First-principles data

crystal  space group  case  method  result
trigonal Cr4 Mo3 V2  P-3m1, no. 164  -  r²SCAN  calculated band gap 0.00 eV
cubic Laves phase LaAl2  Fd-3m  -  r²SCAN  plasma energy 3.8 eV; root mean square Fermi speed 0.45 ×10⁶ m/s; coupling weighted logarithmic mean phonon energy 16 meV; coupling weighted root mean square phonon energy 20 meV; lambda times mean square phonon energy 240 meV²; phonon energy below which half of lambda lies 13 meV
monoclinic O5 P1 Pt1  C2/c, no. 15  -  r²SCAN  wavelength (dip in reflectance) 690 nm; reflectance (dip in reflectance) 11 %
monoclinic Te1 Y3 Zn1  C2/m, no. 12  -  r2SCAN+rVV10  shear modulus 35.1 GPa; Young's modulus 88.3 GPa; Poisson ratio 0.26; density 5.66 g/cm³; hydrostatic bulk modulus 60.6 GPa; universal anisotropy index 0.72
tetragonal Li8 P4 Ti1  P4_2mc, no. 105  -  r²SCAN  volume 15.7 Å³/atom
MgCdSSe  P3m1  -  r²SCAN  lattice constant a 4.188 Å; lattice constant c 20.39 Å; density 3.985 g/cm³; mean distance to the nearest neighbour 2.549 Å; shortest distance from Cd to its first shell of neighbours 2.546 Å; longest distance from Cd to its first shell of neighbours 2.618 Å
monoclinic Cd1 Mn1 S2  Cm, no. 8  -  vdW-DF-cx+U  magnetic moment 0.00 μB/atom
rhombohedral ordered Hf0.75Ti0.25Fe2  R3m, no. 160  -  r²SCAN  magnetisation 0.99 T; spin polarisation at Fermi level -5 %
rhombohedral potassium hexafluorophosphate  R-3, no. 148  (11-20)-oriented surface, 11.0 Å film  r²SCAN  surface electron affinity 1.14 eV
tetragonal Fe2 Mo1 Si1  P4/mmm, no. 123  -  r²SCAN  permittivity at 633 nm (ε1) 2.7; permittivity at 633 nm (ε2) 29
hexagonal Hf1 Ni6 Ta1  P-6m2, no. 187  -  r²SCAN  states at Fermi level with spin-orbit coupling 0.40 per eV per atom; cohesive energy with spin-orbit coupling 5.53 eV/atom
orthorhombic Ir1 La2 Pd1 Si4  Amm2, no. 38  -  r²SCAN  bulk modulus 120 GPa